Computed values

Sr₃ZnO [Pm3̄m, No. 221] by DFT (r2SCAN) -> shear modulus 16 GPa, Young's modulus E 43 GPa
RuRhIn₂ [Fm3̄m, No. 225] by DFT (r2SCAN) -> shear modulus 86.9 GPa, Young's modulus E 224 GPa, ν 0.29, crystallographic density Dx 11 g/cm³, bulk modulus −V(∂P/∂V) 178 GPa, elastic anisotropy index Aᵁ 0.17